{"compound": "V2Fe3Ge2", "space_group": "R3m", "system": "(10-11) surface, ending in V over Fe, Ge, Fe, V and Fe, from the bulk band edges", "method": "DFT (r2SCAN)", "CBM depth below vacuum [eV]": 3.45}
{"compound": "BaMo4O8(PO4)2", "space_group": "I-42m", "system": "Mo vacancy, in the growth that favours it most", "method": "r2SCAN with HSE06 band edges", "defect formation energy at mid-gap [eV]": 4.55}